Task: estimate the r²SCAN+DMFT at 600 K with a fixed double counting, paramagnetic, from the conductivity under 0.5 eV result for Mn5Fe5Si6 in Amm2, orthorhombic.
Answer: DMFT plasma frequency from the optical conductivity below 0.5 eV 3.41 eV